Computed values

We ran r2SCAN on smithsonite (ZnCO3) (R-3c) and found that its S$_{vib}$(50 K) is 3.5 J/(mol K), its S$_{vib}$(100 K) is 18.0 J/(mol K), its S$_{vib}$(200 K) is 51.5 J/(mol K), its S$_{vib}$(298 K) is 79.5 J/(mol K), its S$_{vib}$(600 K) is 143.0 J/(mol K) and its S$_{vib}$(1000 K) is 199.0 J/(mol K). Experiment gives it a standard entropy of 82.4 J/(mol K) (smithsonite, 298 K).

When Rb$_{2}$Co$_{3}$S$_{4}$ (Ibam) is calculated with r2SCAN, the S$_{vib}$(50 K) is 43.2 J/(mol K), the S$_{vib}$(100 K) is 116.1 J/(mol K), the S$_{vib}$(200 K) is 231.3 J/(mol K), the S$_{vib}$(298 K) is 311.4 J/(mol K), the S$_{vib}$(600 K) is 462.6 J/(mol K) and the S$_{vib}$(1000 K) is 575.1 J/(mol K).

We ran r2SCAN on ErAu$_{3}$Al$_{7}$ (R$\bar{3}$c) and found that its S$_{vib}$(50 K) is 34 J/(mol K), its S$_{vib}$(100 K) is 109 J/(mol K), its S$_{vib}$(200 K) is 241 J/(mol K), its S$_{vib}$(298 K) is 337 J/(mol K), its S$_{vib}$(600 K) is 518 J/(mol K) and its S$_{vib}$(1000 K) is 657 J/(mol K).

When CsAsOF$_{4}$ (P2$_{1}$/c) is calculated with r2SCAN, the S$_{vib}$(50 K) is 34.3 J/(mol K), the S$_{vib}$(100 K) is 73.5 J/(mol K), the S$_{vib}$(200 K) is 137.2 J/(mol K), the S$_{vib}$(298 K) is 186.9 J/(mol K), the S$_{vib}$(600 K) is 293.3 J/(mol K) and the S$_{vib}$(1000 K) is 378.7 J/(mol K).

We ran r2SCAN on ytterbium oxysulfide (Yb2O2S) (P$\bar{3}$m1) and found that its S$_{vib}$(50 K) is 10.0 J/(mol K), its S$_{vib}$(100 K) is 36.0 J/(mol K), its S$_{vib}$(200 K) is 86.0 J/(mol K), its S$_{vib}$(298 K) is 125.5 J/(mol K), its S$_{vib}$(600 K) is 205.5 J/(mol K) and its S$_{vib}$(1000 K) is 267.5 J/(mol K).

We ran r2SCAN on dilithium tungstate(IV) (Li2WO4) and found that its S$_{vib}$(50 K) is 9.1 J/(mol K), its S$_{vib}$(100 K) is 29.4 J/(mol K), its S$_{vib}$(200 K) is 78.4 J/(mol K), its S$_{vib}$(298 K) is 123.9 J/(mol K), its S$_{vib}$(600 K) is 226.1 J/(mol K) and its S$_{vib}$(1000 K) is 310.1 J/(mol K). In the lab, Li2WO4 (trigonal, R-3) shows a standard entropy of 113 J/(mol K).

When elpasolite Cs2NaBiF6 (Fm-3m) is calculated with r2SCAN, the S$_{vib}$(50 K) is 63 J/(mol K), the S$_{vib}$(100 K) is 158 J/(mol K), the S$_{vib}$(200 K) is 294 J/(mol K), the S$_{vib}$(298 K) is 384 J/(mol K), the S$_{vib}$(600 K) is 552 J/(mol K) and the S$_{vib}$(1000 K) is 678 J/(mol K).

When RbAgO (I4/mmm) is calculated with r2SCAN, the S$_{vib}$(50 K) is 20.7 J/(mol K), the S$_{vib}$(100 K) is 48.9 J/(mol K), the S$_{vib}$(200 K) is 87.0 J/(mol K), the S$_{vib}$(298 K) is 112.8 J/(mol K), the S$_{vib}$(600 K) is 162.3 J/(mol K) and the S$_{vib}$(1000 K) is 199.8 J/(mol K).

We ran r2SCAN+U on LaCo$_{3}$Cr$_{4}$O$_{12}$ (Im$\bar{3}$) and found that its S$_{vib}$(50 K) is 10 J/(mol K), its S$_{vib}$(100 K) is 54 J/(mol K), its S$_{vib}$(200 K) is 186 J/(mol K), its S$_{vib}$(298 K) is 314 J/(mol K), its S$_{vib}$(600 K) is 608 J/(mol K) and its S$_{vib}$(1000 K) is 850 J/(mol K).

When VOF3 (Pc) is calculated with r2SCAN+rVV10, the S$_{vib}$(50 K) is 10.0 J/(mol K), the S$_{vib}$(100 K) is 31.5 J/(mol K), the S$_{vib}$(200 K) is 74.0 J/(mol K), the S$_{vib}$(298 K) is 108.0 J/(mol K), the S$_{vib}$(600 K) is 181.5 J/(mol K) and the S$_{vib}$(1000 K) is 241.5 J/(mol K).

We ran r2SCAN+rVV10 on NiPt2Se6 (C2/m) and found that its S$_{vib}$(50 K) is 30.6 J/(mol K), its S$_{vib}$(100 K) is 98.1 J/(mol K), its S$_{vib}$(200 K) is 216.9 J/(mol K), its S$_{vib}$(298 K) is 297.9 J/(mol K), its S$_{vib}$(600 K) is 450.0 J/(mol K) and its S$_{vib}$(1000 K) is 563.4 J/(mol K).

We ran r2SCAN on Cr$_{4}$SiSe$_{8}$ (F$\bar{4}$3m) and found that its S$_{vib}$(50 K) is 38 J/(mol K), its S$_{vib}$(100 K) is 130 J/(mol K), its S$_{vib}$(200 K) is 294 J/(mol K), its S$_{vib}$(298 K) is 410 J/(mol K), its S$_{vib}$(600 K) is 627 J/(mol K) and its S$_{vib}$(1000 K) is 790 J/(mol K).

When YGe (Pnma) is calculated with r2SCAN, the S$_{vib}$(50 K) is 5.8 J/(mol K), the S$_{vib}$(100 K) is 23.0 J/(mol K), the S$_{vib}$(200 K) is 51.2 J/(mol K), the S$_{vib}$(298 K) is 69.8 J/(mol K), the S$_{vib}$(600 K) is 103.8 J/(mol K) and the S$_{vib}$(1000 K) is 129.2 J/(mol K).

We ran r2SCAN+U on the praseodymium copper iron oxide PrCu3Fe4O12 (#204) and found that its S$_{vib}$(50 K) is 12 J/(mol K), its S$_{vib}$(100 K) is 66 J/(mol K), its S$_{vib}$(200 K) is 214 J/(mol K), its S$_{vib}$(298 K) is 350 J/(mol K), its S$_{vib}$(600 K) is 650 J/(mol K) and its S$_{vib}$(1000 K) is 892 J/(mol K).

We ran r2SCAN+U on LaNiF$_{5}$ (C2/c) and found that its S$_{vib}$(50 K) is 20.3 J/(mol K), its S$_{vib}$(100 K) is 61.6 J/(mol K), its S$_{vib}$(200 K) is 137.9 J/(mol K), its S$_{vib}$(298 K) is 195.3 J/(mol K), its S$_{vib}$(600 K) is 309.4 J/(mol K) and its S$_{vib}$(1000 K) is 396.2 J/(mol K).

We ran r2SCAN on La$_{6}$NbO$_{12}$ (R$\bar{3}$) and found that its S$_{vib}$(50 K) is 42 J/(mol K), its S$_{vib}$(100 K) is 141 J/(mol K), its S$_{vib}$(200 K) is 334 J/(mol K), its S$_{vib}$(298 K) is 488 J/(mol K), its S$_{vib}$(600 K) is 792 J/(mol K) and its S$_{vib}$(1000 K) is 1028 J/(mol K).